First-principles data

TeSeO4 [Cc] was studied in HSE, where its ε_inf equals 4.11, its refractive index equals 2.03, its double refraction equals 0.400, its sub-bandgap reflectance equals 0.115 and its electronic polarizability volume equals 11.5 Å³ per formula unit. Ca2Zn4GaSi3 [P-4m2] was studied in r²SCAN, where its Re(ε) at 633 nm equals 13 and its imaginary permittivity ε″ at 633 nm equals 18. N-type carriers in InAsSe3 [Cmc21] was studied in r²SCAN + SOC (remark: The undoped crystal's own electrons and holes change the coefficient by 10 μV/K or more up to 10¹⁸ per cm³ at 900 K, and the second set's often at heavier doping and lower temperature too. Those values hang on the gap, and on giving electrons and holes the same relaxation time. r2SCAN usually makes a gap too narrow. HSE06 gives these bands a gap of 1.12 eV), where its Seebeck coefficient (1e+18 cm⁻³ doping, 600 K) equals -517 uV/K, its Seebeck coefficient (1e+19 cm⁻³ doping, 600 K) equals -330 uV/K, its Seebeck coefficient (1e+20 cm⁻³ doping, 600 K) equals -184 uV/K and its Seebeck coefficient (1e+21 cm⁻³ doping, 600 K) equals -84 uV/K. ZrSi2(010) (Cmcm) grown on CaS(100) (Fm-3m) was studied in r²SCAN+rVV10, where its minimum atom–atom distance between film and substrate equals 2.65 Å. The (001) surface plane of (H3O)CdCl3 [Pnma] (terminated by Cl over Cl and Cd, from the bulk band edges) was studied in HSE, where its surface EA equals 3.47 eV. Within HSE, a complex of nitrogen replacing oxygen and sodium replacing zinc in zincite (ZnO) (remark: N_O–Na_Zn(+4) may not be converged) is found to have a net magnetic moment of the defect with charge +4 of 0 μ_B. Ca3Rh2Sn7 [Cmmm] was studied in r²SCAN, where its calcium 3d density of states at the Fermi energy per eV per calcium atom equals 0.30, its rhodium 4d density of states at the Fermi energy per eV per rhodium atom equals 0.53, its tin 5s density of states at the Fermi energy per eV per tin atom equals 0.086 and its tin 5p density of states at the Fermi energy per eV per tin atom equals 0.41. ZrTi2SSe5 [P3m1] was studied in HSE (remark: doubtful), where its calculated bandgap energy equals 0.36 eV. Within r²SCAN+rVV10, ScSI [Pmmn] is found to have a volume of 29.5 A^3/atom. RuTa3S6 [P6322] was studied in r²SCAN, where its unscreened intraband plasma energy equals 1.89 eV, its smallest principal Drude plasma energy ħω_p equals 1.44 eV, its energy of the lowest plasmon mode equals 22.51 eV, its opaque-surface solar absorptance α_sol equals 60 %, its visible light transmittance of a 10 nm film equals 41 % and its spectral width of the indefinite-permittivity range equals 0.00 eV. hcp In [P63/mmc] was studied in TPSS, where its DOS within ~0.4 eV of EF equals 0.473 states/eV per atom. The neutral silicon vacancy in V3SiC [Cmcm] (Si-rich) was studied in r²SCAN, where its E_f (unrelaxed) equals 3.23 eV and its change in net magnetic moment equals 0.0 μ_B. MgAuZn [P-62m] was studied in r²SCAN, where its Vzz at the Mg nucleus equals 0.44 ×10²¹ V/m², its asymmetry parameter η of the Mg EFG tensor equals 0.58, its magnitude of the Mg quadrupole coupling constant equals 2.11 MHz, its highest Mg NQR frequency equals 0.600 MHz, its Vzz at the Zn nucleus equals -2.38 ×10²¹ V/m² and its asymmetry parameter η of the Zn EFG tensor equals 0.33. Mg6PtAu2 [P-62m] was studied in r²SCAN, where its plasma energy equals 6.42 eV, its vF,rms equals 9.83 ×10⁵ m/s, its ρλ equals 12.0 ×10⁻¹⁶ Ω m², its minimum plasma frequency equals 5.64 eV, its maximum Drude plasma frequency equals 6.78 eV and its resistivity scaling figure of merit ρλ for the best axis equals 11.1 ×10⁻¹⁶ Ω m². CuGaGe2As4 [I-4] was studied in r²SCAN, where its net magnetization equals 0.00 μ_B/atom. Bi6TiV2O16 [C2] was studied in r²SCAN (remark: signs depend on the cell's orientation), where its r41 equals 1.45 pm/V and its r52 equals -0.34 pm/V.